Simulation summary

PET-MAD-S 1.6 (machine-learned potential) predicts that W$_{4}$Ta$_{3}$ (#146) has a unit cell volume (hexagonal axes, 21 atoms) of 351.3 Å³.